SevenNet-l3i5 (machine-learned potential) run on PbCdSSe (P4/mmm) finished: conventional cell volume = 102.6 Å³, number of atoms in the cell = 4, volume per atom = 25.64 Å³
TM run on InS (I4/mmm, tetragonal) finished: unit cell volume = 174.8 Å³, number of formula units Z = 4
PET-OMat-S (machine-learned potential) run on OsSb2 (Pnnm, orthorhombic) finished: unit cell volume (6 atoms) = 132.8 Å³
PET-OMat-S (machine-learned potential) run on Au3CuTi2 (P4mm, tetragonal) finished: cell volume (6 atoms) = 97.66 Å³